DFT results

formula; symmetry; system; functional; result
cadmium sulfide (11-20) [P6_3mc] on sodium selenide (110) [Fm-3m], lattice match 3; -; -; r2SCAN+rVV10; "work of separation 0.435 J/m²; shortest distance across 2.65 Å; interface dipole 0.988 eV"
VCs2F6; Cmcm; -; r2SCAN+U; "highest phonon frequency 695 cm-1; highest longitudinal phonon frequency at gamma 695 cm-1; mean phonon frequency 231 cm-1; Debye temperature of the mean phonon frequency 444 K; widest phonon gap 131 cm-1; zero point energy 43.0 meV/atom"
AuAg2Sr3; Cmmm; -; r²SCAN; states at the Fermi level 0.76 per eV per atom
ZnCuSb; F-43m; -; r²SCAN; "colour CIELAB (L*) 82; colour CIELAB (a*) -6; colour CIELAB (b*) -10; colour CIELAB (C*) 12"
Mg2BaSb2; C2/c; -; GGA-PBEsol; lowest optical phonon at the zone centre (negative if imaginary) 51.79 cm⁻¹
CrGaGeO6; P4_2nm; at 600 K; r2SCAN+U; "median free path (heat carriers) 11 nm; median speed (heat carriers) 4.3 km/s; median lifetime (heat carriers) 2.0 ps"
MgSe2; Pnnm; -; PET-OMAD-S (machine-learned potential); bulk modulus 51 GPa
NdOBiS2; P4/nmm; -; MVS; net moment 0.6 μB/atom